Computed values

r2SCAN gives HgVS₂ (space group Pmc2₁) a formation energy relative to the convex hull of 36 meV atom⁻¹, a cohesive energy of 3.57 eV per atom, a density of states at the Fermi level of 0.18 per eV per atom, an unenhanced Sommerfeld coefficient γ of 1.68 mJ/(mol K²), a crystallographic density Dx of 6.41 g/cm³ and an E_form (SOC) of -0.801 eV per atom.

r2SCAN predicts that SrYSn6 (space group P4/mmm) has a formation energy relative to the convex hull of 72 meV atom⁻¹, a cohesive energy of 3.58 eV per atom, a density of states at the Fermi level of 0.40 per eV per atom, an unenhanced Sommerfeld coefficient γ of 7.60 mJ/(mol K²), a crystallographic density Dx of 6.82 g/cm³ and an E_form (SOC) of -0.395 eV per atom.

r2SCAN predicts that SrPd₂Al₉ (space group P6/mmm) has a formation energy relative to the convex hull of 74 meV atom⁻¹, a cohesive energy of 3.91 eV per atom, a density of states at the Fermi level of 0.32 per eV per atom, an unenhanced Sommerfeld coefficient γ of 9.0 mJ/(mol K²) and a crystallographic density Dx of 3.94 g/cm³.

r2SCAN+rVV10 gives IrN2Cl4 (space group P-1) a formation energy relative to the convex hull of 26 meV atom⁻¹, a cohesive energy of 3.66 eV per atom, a density of states at the Fermi level of 0.72 per eV per atom, an unenhanced Sommerfeld coefficient γ of 11.90 mJ/(mol K²), a crystallographic density Dx of 3.95 g/cm³ and an E_form (SOC) of -0.473 eV per atom.

r2SCAN gives Zr₂MnIr₂CuAl₂ (space group P4̄m2) a formation energy relative to the convex hull of 76 meV atom⁻¹, a cohesive energy of 5.71 eV per atom, a density of states at the Fermi level of 0.48 per eV per atom, an unenhanced Sommerfeld coefficient γ of 9.12 mJ/(mol K²), a crystallographic density Dx of 9.74 g/cm³ and an E_form (SOC) of -0.709 eV per atom.

r2SCAN gives YCuZnIn (space group F4̄3m) a formation energy relative to the convex hull of 93 meV atom⁻¹, a cohesive energy of 3.34 eV per atom, a density of states at the Fermi level of 0.26 per eV per atom, an unenhanced Sommerfeld coefficient γ of 2.44 mJ/(mol K²) and a crystallographic density Dx of 7.39 g/cm³.

r2SCAN gives Ti₂IrPdAl₂ (space group P6̄m2) a formation energy relative to the convex hull of 82 meV atom⁻¹, a cohesive energy of 5.43 eV per atom, a density of states at the Fermi level of 0.77 per eV per atom, an unenhanced Sommerfeld coefficient γ of 10.98 mJ/(mol K²), a crystallographic density Dx of 8.25 g/cm³ and an E_form (SOC) of -0.795 eV per atom.

r2SCAN gives La₃Rh₂In₄ (space group P6̄) a formation energy relative to the convex hull of 10 meV atom⁻¹, a cohesive energy of 4.36 eV per atom, a density of states at the Fermi level of 0.57 per eV per atom, an unenhanced Sommerfeld coefficient γ of 12.15 mJ/(mol K²) and a crystallographic density Dx of 8.01 g/cm³.

r2SCAN predicts that ScTiCu₄ZnGa (space group P4/mmm) has a formation energy relative to the convex hull of 22 meV atom⁻¹, a cohesive energy of 3.86 eV per atom, a density of states at the Fermi level of 0.34 per eV per atom, an unenhanced Sommerfeld coefficient γ of 6.48 mJ/(mol K²) and a crystallographic density Dx of 7.27 g/cm³.

r2SCAN gives VCo₂Zn (space group Fm3̄m) a formation energy relative to the convex hull of 0.0 meV atom⁻¹, a cohesive energy of 4.05 eV per atom, a density of states at the Fermi level of 0.35 per eV per atom, an unenhanced Sommerfeld coefficient γ of 3.32 mJ/(mol K²) and a crystallographic density Dx of 8.34 g/cm³.

r2SCAN+rVV10 predicts that RbCr₅Te₈ (space group C2/m) has a formation energy relative to the convex hull of 0.0 meV atom⁻¹, a cohesive energy of 3.40 eV per atom, a density of states at the Fermi level of 0.23 per eV per atom, an unenhanced Sommerfeld coefficient γ of 7.6 mJ/(mol K²), a crystallographic density Dx of 5.97 g/cm³ and an E_form (SOC) of -0.569 eV per atom.

r2SCAN gives Au3AlSn2 (space group Pm) a formation energy relative to the convex hull of 87 meV atom⁻¹, a cohesive energy of 3.53 eV per atom, a density of states at the Fermi level of 0.40 per eV per atom, an unenhanced Sommerfeld coefficient γ of 5.70 mJ/(mol K²), a crystallographic density Dx of 11.63 g/cm³ and an E_form (SOC) of -0.146 eV per atom.

r2SCAN predicts that K₃Au₅In (space group Imma) has a formation energy relative to the convex hull of 0.0 meV atom⁻¹, a cohesive energy of 2.83 eV per atom, a density of states at the Fermi level of 0.28 per eV per atom, an unenhanced Sommerfeld coefficient γ of 5.94 mJ/(mol K²), a crystallographic density Dx of 8.65 g/cm³ and an E_form (SOC) of -0.372 eV per atom.

r2SCAN predicts that CaAuSi (space group P63/mmc) has a formation energy relative to the convex hull of 39 meV atom⁻¹, a cohesive energy of 4.10 eV per atom, a density of states at the Fermi level of 0.44 per eV per atom, an unenhanced Sommerfeld coefficient γ of 3.09 mJ/(mol K²), a crystallographic density Dx of 6.69 g/cm³ and an E_form (SOC) of -0.739 eV per atom.

r2SCAN predicts that Zr₁₀Al₆O (space group P3̄1m) has a formation energy relative to the convex hull of 42 meV atom⁻¹, a cohesive energy of 5.51 eV per atom, a density of states at the Fermi level of 0.83 per eV per atom, an unenhanced Sommerfeld coefficient γ of 33.3 mJ/(mol K²) and a crystallographic density Dx of 5.49 g/cm³.

r2SCAN predicts that MgZr3Ni8 (space group R3m) has a formation energy relative to the convex hull of 17 meV atom⁻¹, a cohesive energy of 5.06 eV per atom, a density of states at the Fermi level of 0.67 per eV per atom, an unenhanced Sommerfeld coefficient γ of 19.0 mJ/(mol K²) and a crystallographic density Dx of 7.89 g/cm³.